Simulation summary

LaYO3 (100) (Pnma) covered by Zr2InN (0001) (P6_3/mmc); r2SCAN+rVV10 with HSE06 band edges (remark: this method failed a lab check: a barrier's change between two metals on one substrate); electron barrier 1.73 eV; hole barrier 4.62 eV
Mg2GeO4 (110) (Fd-3m) covered by Mg (0001) (P6_3/mmc); r2SCAN+rVV10 with HSE06 band edges (remark: this method failed a lab check: a barrier's change between two metals on one substrate); electron barrier 0.773 eV; hole barrier 4.48 eV
YN (100) (Fm-3m) covered by InBi (001) (P4/nmm); r2SCAN+rVV10 with HSE06 band edges (remark: this method failed a lab check: a barrier's change between two metals on one substrate); electron barrier 0.259 eV; hole barrier 0.806 eV
Si (111)/RuB2 interface; r2SCAN with HSE06 band edges (remark: this method failed its lab check); electron barrier 0.56 eV; hole barrier 0.56 eV
Pd (001) in contact with ZnO (10−10); r2SCAN+rVV10 with HSE06 band edges; electron barrier 0.654 eV; vs expt.: Pd on ZnO: Schottky barrier for electrons 0.68 eV (300 K, n-type)
ZrC on 6H-SiC(000-1); r2SCAN with HSE06 band edges (remark: this method failed its lab check); electron barrier 1.50 eV; hole barrier 1.41 eV
I4/mcm TiSb2(101) on P6/mmm Li3N(10-10); r2SCAN+rVV10 with HSE06 band edges (remark: this method failed a lab check: a barrier's change between two metals on one substrate); electron barrier 1.30 eV; hole barrier 0.71 eV
Te (10-10) (P3_121) covered by HfTe5 (010) (Cmcm); r2SCAN+rVV10 with HSE06 band edges (remark: this method failed a lab check: a barrier's change between two metals on one substrate); electron barrier 0.23 eV; hole barrier 0.18 eV
4H-SiC channel with an a-Ta0.9Zr0.1O2.45 dielectric; r2SCAN with hybrid band edges (remark: a learned potential made the glass; this method failed a lab check: barrier for electrons); electron barrier 0.190 eV
CdZnTe2 (100) (P-4m2) [zincblende (110)] covered by Co (0001) (P6_3/mmc); r2SCAN+rVV10 with HSE06 band edges (remark: this method failed a lab check: a barrier's change between two metals on one substrate); electron barrier 0.46 eV; hole barrier 1.07 eV
SrBiO3 (010) (P2_1/c) covered by CrB (010) (Cmcm); r2SCAN+rVV10 with HSE06 band edges (remark: this method failed a lab check: a barrier's change between two metals on one substrate); electron barrier 0.27 eV; hole barrier 0.82 eV
CaF2 (111) (Fm-3m) covered by V3Sn (111) (Pm-3n); r2SCAN+rVV10 with HSE06 band edges (remark: this method failed a lab check: a barrier's change between two metals on one substrate); electron barrier 2.42 eV; hole barrier 7.08 eV
O-terminated diamond (111)/Yb3Si5 interface; r2SCAN with HSE06 band edges (remark: this method failed its lab check); electron barrier 2.46 eV; hole barrier 2.84 eV
InGaZnO4 (11-20) (R3m) covered by VB2 (10-11) (P6/mmm); r2SCAN+rVV10 with HSE06 band edges (remark: this method failed a lab check: a barrier's change between two metals on one substrate); electron barrier -0.0148 eV; hole barrier 3.00 eV
ScAl3N4 (010) (Cm) [wurtzite (11-20)] covered by Mo5Si3 (101) (I4/mcm); r2SCAN+rVV10 with HSE06 band edges (remark: this method failed a lab check: a barrier's change between two metals on one substrate); electron barrier 2.09 eV; hole barrier 2.95 eV
4H-SiC channel with an a-Er0.5Si0.5O1.5N0.17 dielectric; r2SCAN with hybrid band edges (remark: a learned potential made the glass; this method failed a lab check: barrier for electrons; 4f levels left out); electron barrier 1.60 eV
BeTe (110)/NbB interface; r2SCAN with HSE06 band edges (remark: this method failed its lab check); electron barrier 1.68 eV; hole barrier 0.73 eV
BN (0001) (P6_3/mmc) covered by Nb (110) (Im-3m); r2SCAN+rVV10 with HSE06 band edges (remark: this method failed a lab check: a barrier's change between two metals on one substrate); electron barrier 2.21 eV; hole barrier 3.31 eV
ZrSe3 monolayer/In (101); r2SCAN+rVV10 with HSE06 band edges (remark: the sheet didn't stay whole; this method failed a lab check: a barrier's change between two contacts, against spectra); electron barrier 0.360 eV; hole barrier 0.864 eV
Cu (111) in contact with SrF2 (111); r2SCAN+rVV10 with HSE06 band edges; electron barrier 3.78 eV
TiS3 monolayer/Pb (111); r2SCAN+rVV10 with HSE06 band edges (remark: this method failed a lab check: a barrier's change between two contacts, against spectra); electron barrier 0.195 eV; hole barrier 0.920 eV
CdTe (001)/YIn interface; r2SCAN with HSE06 band edges (remark: this method failed its lab check); electron barrier -0.20 eV; hole barrier 1.45 eV
c-BN (001)/YGa6 interface; r2SCAN with HSE06 band edges (remark: this method failed its lab check); electron barrier 2.93 eV; hole barrier 2.85 eV
InP (001)/Pd2Si interface; r2SCAN with HSE06 band edges (remark: this method failed a lab check: a barrier's change between two contacts on one III–V crystal; this method failed a lab check: a barrier's change between two nitrides or other such compounds on Si or Ge); electron barrier 0.35 eV; hole barrier 0.99 eV
PdSe2 monolayer/PtTe; r2SCAN+rVV10 with HSE06 band edges (remark: this method failed a lab check: a barrier's change between two contacts, against spectra); electron barrier 1.135 eV; hole barrier 1.11 eV
In6S7 (100) (P2_1/m) covered by PtGe (001) (Pnma); r2SCAN+rVV10 with HSE06 band edges (remark: this method failed a lab check: a barrier's change between two metals on one substrate); electron barrier 0.318 eV; hole barrier 0.387 eV
Ge (110)/Fe interface; r2SCAN with HSE06 band edges; electron barrier 0.524 eV; hole barrier 0.129 eV; vs expt.: Fe on Ge: Schottky barrier for electrons 0.42 eV
ZnSe (001)/VSi2 interface; r2SCAN with HSE06 band edges (remark: this method failed a lab check: a barrier's change between two contacts on one III–V crystal; this method failed a lab check: a barrier's change between two nitrides or other such compounds on Si or Ge); electron barrier 0.71 eV; hole barrier 1.58 eV
Sr3Ti2O7 (001) (I4/mmm) covered by TaSi2 (10-10) (P6_422); r2SCAN+rVV10 with HSE06 band edges (remark: this method failed a lab check: a barrier's change between two metals on one substrate); electron barrier 0.15 eV; hole barrier 3.30 eV
BaGeO3 (001) (P2_12_12_1) covered by Al (100) (Fm-3m); r2SCAN+rVV10 with HSE06 band edges (remark: this method failed a lab check: a barrier's change between two metals on one substrate); electron barrier 0.63 eV; hole barrier 4.88 eV
Tl (0001) in contact with corundum-structured Al2O3 (01−12); r2SCAN+rVV10 with HSE06 band edges; electron barrier 3.70 eV
ZrSi on InP(001); r2SCAN with HSE06 band edges (remark: this method failed a lab check: a barrier's change between two contacts on one III–V crystal; this method failed a lab check: a barrier's change between two nitrides or other such compounds on Si or Ge); electron barrier 0.35 eV; hole barrier 0.99 eV